Calculated properties

Within r2SCAN+rVV10, CsUSe2 (P6_3/mmc, no. 194) is found to have a nearest neighbours (U–Se) of 2.96 Å and a nearest neighbours (Cs–Se) of 3.58 Å.